DFT results

Cs2CaSnBr6 (P21/c)
functional: r²SCAN+rVV10
conventional cell volume (20 atoms): 741.0 Å³
volume per atom: 37.05 Å³

SnC2N4 (Pn-3m)
functional: GGA-PBEsol
conventional cell volume: 387.8 Å³
number of formula units Z: 2